Simulation summary

MgSc3Ni2 in P4/mmm
functional: PET-OMat-S (machine-learned potential)
unit cell volume: 111.0 Å³
number of atoms in the cell: 6
volume per atom: 18.50 Å³

Na4HF3 in Pm-3m
functional: PET-MAD-S 1.6 (machine-learned potential)
unit cell volume (8 atoms): 98.62 Å³

CsAlMo2O8 in P-3
functional: r2SCAN
unit cell volume (Z = 1): 212.6 Å³

Sc3Fe2Au in P4/mmm
functional: PET-OMat-S (machine-learned potential)
unit cell volume: 99.85 Å³
number of atoms in the cell: 6

GeBiTe3 in R-3
functional: r2SCAN+D3(BJ)
unit cell volume (hexagonal axes): 1018 Å³
number of formula units Z: 6
volume per atom: 33.94 Å³

Al3PAsSb in Imm2
functional: r2SCAN
unit cell volume: 288.8 Å³
number of atoms in the cell: 12

Ca2AlCrO5 in Ima2
functional: r2SCAN+U
unit cell volume (Z = 4): 423.4 Å³
volume per atom: 11.76 Å³

MgScCu2 in P63/mmc
functional: r2SCAN
unit cell volume: 132.3 Å³
number of atoms in the cell: 8
volume per atom: 16.54 Å³

VPt2Se4Te2 in P-3m1
functional: PBE+D3(BJ)
unit cell volume: 194.5 Å³
number of formula units Z: 1

Al2STe2 in Imm2
functional: r2SCAN
remark: doubtful: two programs disagree under PBEsol
unit cell volume: 296.2 Å³
number of atoms in the cell: 10

ordered Ga0.5Al0.5Sb in P-4m2
functional: PET-OMat-S (machine-learned potential)
unit cell volume (4 atoms): 120.6 Å³
volume per atom: 30.14 Å³

NbRuSb half-Heusler
functional: MACE-MPA-0 (machine-learned potential)
unit cell volume (Z = 4): 236.2 Å³
volume per atom: 19.68 Å³

MgSnP2 in Ima2
functional: PBEsol
unit cell volume (Z = 4): 337.5 Å³

AlVCl4I2 in C2/m
functional: rVV10
unit cell volume (16 atoms): 457.6 Å³

HfZr2SiO8 in Immm
functional: r2SCAN
unit cell volume (Z = 2): 274.1 Å³

NaSr2BrO6 in C2/m
functional: r2SCAN
unit cell volume (Z = 2): 249.6 Å³